Simulation summary

Formula  Space group  System  Method  Remark  Work function [eV]
hexagonal Sc₃AlN₂  P6₃/mmc, #194  (0001) surface, Sc-terminated, with N beneath  r2SCAN  -  4.6
GaCrSnO6  P42nm  (110) surface, ending in O over 2 O  r2SCAN  -  6.6
Sc4GeTe3  I4/mmm  (001) surface, ending in Sc2GeTe over Sc  r2SCAN  -  3.6
orthorhombic Mg₂ReC₂  Pnma, #62  (011) surface  r2SCAN  -  3.4
L12 MgAg₃  -  (110) surface, MgAg-terminated, with 2 Ag beneath  r2SCAN  -  3.5
hexagonal Zr₆NiAl₂  P6̄2m, #189  (112̄0) surface, Zr-terminated, with 2 Zr beneath  r2SCAN  -  3.8
ThCo2Sn2  P4/nmm  (100) surface  r2SCAN  -  4.2
orthorhombic Pd₄Te  Fdd2, #43  (010) surface, 6.6 Å thick film  r2SCAN  -  4.5
tetragonal Sc₄ZrNi₅  P4/mmm, #123  (101) surface, 9.2 Å thick film  r2SCAN  -  3.7
rhombohedral LaNi₂In  R3̄m, #166  (112̄0) surface, 4.4 Å thick film  r2SCAN  -  3.8
SrLa₂  -  (110) slab, ca. 8 Å thick, outermost strontium exchanged for barium  HSE06  -  2.5
rhombohedral Fe₆Si  R3̄m, #166  (101̄1) surface, terminated by a half-occupied layer of Si, with Fe beneath  r2SCAN  -  4.3
Ca3Pd7Si4  C2/m  (001) surface, ending in Si over PdSi  r2SCAN  -  4.3
La2PtCu  Pmc21  (001) surface, ending in La over Cu  r2SCAN  -  2.3
Zr2NiCu  P21/m  (001) surface, 11.9 Å film  r2SCAN  -  3.0
cubic Ta₆Co₁₆Si₇  Fm3̄m, #225  (111) surface, terminated by 3 Ta, with 3 Co beneath  r2SCAN  -  4.7
tetragonal MgHf₄In₅  P4/mmm, #123  (101) surface, 6.1 Å thick film  r2SCAN  -  3.7
tetragonal Ta₄SiB  P4/mcc, #124  (221) surface  r2SCAN  -  4.1
orthorhombic DyPd₂Ga  Pnma, #62  (100) surface, Dy-terminated, with Ga beneath  r2SCAN  -  2.9
D03 Fe₃Co  Fm3̄m, #225  (110) surface, Fe₃Co-terminated, with Fe₃Co beneath  r2SCAN  -  4.9
tetragonal NpOI  P4/nmm, #129  2D sheet, 2-layer slab  r²SCAN+D3(BJ)  doubtful  3.8
tetragonal Co₂Cu₂Al  I4/mmm, #139  (001) surface, 14.2 Å thick film  r2SCAN  doubtful  4.4
monoclinic MnZr₂Se₄  C2/m, #12  (100) surface  r2SCAN  -  3.3
δ-AuSn  P6₃/mmc, #194  (202̄1) surface  r2SCAN  -  4.4